Simulation summary

When Co2ZnSi [P4/mmm] is calculated with DFT-r2SCAN, the bulk modulus B0 is 200 GPa.